Calculated properties

GdSiPN4 (I-4) | an estimate of Ce³⁺'s light (r2SCAN+U ΔSCF and a learned potential's force constants, scaled to measurement) | estimated photon energy of 5d → 4f emission from trivalent cerium 2.84 eV